Computed values

We ran r2SCAN+rVV10 on C6H6NO6P (P2_1) and found that its electron effective mass m* is 3.00 m₀.
We ran TM on SnPbCl4 (P-1) and found that its electron effective mass m* is 0.70 m₀.
We ran r2SCAN+rVV10 on ZrF4 (Ccce) and found that its electron effective mass m* is 4.30 m₀.
We ran r2SCAN+D3(BJ)-ATM on RbLiI2 (Immm) and found that its electron effective mass m* is 0.35 m₀.
We ran TPSS on Al2In2BiAsSb2 (Fmm2) (remark: doubtful: the gap is so narrow that the bands may be inverted) and found that its electron effective mass m* is 0.02 m₀.
When CuGeON (Pmc2_1) is calculated with DFT-r2SCAN, the electron effective mass m* is 0.53 m₀.
When Ca2MnO4 (Pbam) is calculated with r2SCAN+U, the electron effective mass m* is 1.80 m₀.
When YSbBr6 (C2) is calculated with r2SCAN+rVV10, the electron effective mass m* is 1.60 m₀.
We ran TASK on MgCdSSe (P3m1) (pressurized to 6 GPa) and found that its electron effective mass m* is 0.25 m₀.
When InSe (C2/m) ((100) biaxial strain, ε = -0.5%) is calculated with TASK, the electron effective mass m* is 0.27 m₀. As measured, unstrained InSe (phase not stated) has an electron mass of 0.143 m_e.
When Fr2YAgF6 (Fm-3m) is calculated with DFT-r2SCAN, the electron effective mass m* is 0.48 m₀.
When CsDyMo2O8 (P2/c) is calculated with DFT-r2SCAN, the electron effective mass m* is 3.20 m₀.
We ran rev-vdW-DF2 on SnSi3Sb4S4 (P1) and found that its electron effective mass m* is 0.28 m₀.
When KSeO3F (P-3m1) is calculated with DFT-r2SCAN, the electron effective mass m* is 0.80 m₀.
We ran MGGAC on Li2ThSnSe4 (P2/m) and found that its electron effective mass m* is 0.80 m₀.
We ran DFT-PBEsol on CaCAs2 (R-3m) (remark: doubtful) and found that its electron effective mass m* is 0.93 m₀.
We ran DFT-PBEsol on AlO (Imm2) ((010) in-plane biaxial strain of -3%, no out-of-plane cell relaxation) (remark: doubtful) and found that its electron effective mass m* is 0.65 m₀.
We ran r2SCAN+SOC on Tl2BaSn2Te4 (C2/m) (remark: doubtful) and found that its electron effective mass m* is 0.25 m₀.
When CoTeCl (C2/m) is calculated with r2SCAN+rVV10, the electron effective mass m* is 0.84 m₀.
When YS2Cl2 (P-1) is calculated with r2SCAN+rVV10, the electron effective mass m* is 9.40 m₀.
When Lu(TeO3)F (P21/m) is calculated with DFT-r2SCAN, the electron effective mass m* is 1.50 m₀.
We ran r2SCAN+rVV10 on Na2AsBr5 (C2) and found that its electron effective mass m* is 0.55 m₀.
When Na2HoPuTe4 (P2/m) is calculated with r2SCAN+rVV10, the electron effective mass m* is 9.20 m₀.
When AuBi3O6 (P2/m) is calculated with DFT-PBEsol, the electron effective mass m* is 1.16 m₀.
We ran r2SCAN+U on NaLiMoCl6 (P-31c) and found that its electron effective mass m* is 2.30 m₀.
When V2MoO8 (Cm) is calculated with r2SCAN+rVV10, the electron effective mass m* is 1.50 m₀.
We ran WC on MgLaCuP2 (P3m1) and found that its electron effective mass m* is 0.50 m₀.
We ran DFT-PBEsol on Ti4NiPt3Ge4 (P-43m) and found that its electron effective mass m* is 1.23 m₀.
When Rb4Te3Se (Pm) ((001) biaxial strain, ε = +3%) is calculated with DFT-r2SCAN (remark: doubtful), the electron effective mass m* is 0.78 m₀.
We ran r2SCAN+U on K2NiZr2F12·6H2O (P21/c) and found that its electron effective mass m* is 43.00 m₀.
When K3CdB5O10 (P21/c) is calculated with DFT-r2SCAN, the electron effective mass m* is 0.61 m₀.
We ran DFT-r2SCAN on LaLu3Al4O12 (Im-3m) and found that its electron effective mass m* is 0.49 m₀.